BiPb$_3$Te$_4$ (Pm$\bar{3}$m), interstitial H (H$_\text{i}$) / r²SCAN+rVV10 (remark: in a cell of 8 atoms) / interstitial hydrogen binding energy: -1.04 eV / lattice volume expansion due to a single hydrogen interstitial: 15.1 Å^3